Computed values

Pd15P2 [R-3] by r2SCAN meta-GGA -> real part of the dielectric function at 633 nm -9.4, ε″(633 nm) 23
NbTaTi4 [P-1] by r2SCAN meta-GGA -> N(E_F) with SOC 1.30 per eV per atom, cohesive energy E_c including the spin-orbit interaction 5.33 eV atom⁻¹